DFT results

Calculations on SiS (Cmc21) (at 300 K) with r2SCAN+rVV10 yield a frequency at which the normalised accumulated lattice thermal conductivity for 100 nm crystallites reaches 50% of 131 cm-1 and a frequency at which the normalised accumulated lattice thermal conductivity for 100 nm crystallites reaches 90% of 285 cm-1.
Calculations on As1 S3 Sc1 (Pnma, orthorhombic) (300 K) with r2SCAN+rVV10 yield a third- to second-order force ratio F<sub>3</sub>/F<sub>2</sub> in percent at classical thermal displacements of 18, a percentage contribution of four-phonon processes to the scattering of heat-carrying phonons of 7 and a percentage of κ<sub>lat</sub> carried by phonon coherences of 4.
Calculations on Nb8 Ni1 Si2 Te8 (I222, orthorhombic) with r2SCAN+rVV10 yield a theoretical density of 6.73 g/cm³, an E<sub>hull</sub> (compound itself excluded from the hull) of 31 meV atom⁻¹, a cohesive energy (E<sub>coh</sub>) of 5.32 eV per atom and a D(E<sub>F</sub>) of 0.27 per eV per atom.
With DFT (r2SCAN), we obtain for Ag4 Al3 (Immm, orthorhombic) a unit-cell parameter a of 2.975 Å, a lattice parameter b of 3.921 Å, a lattice parameter c of 19.62 Å, a theoretical density of 7.436 g/cm³, an average nearest-neighbor distance ⟨d<sub>NN</sub>⟩ of 2.751 Å and a mean Ag–neighbor distance (12 nearest neighbors) of 2.859 Å.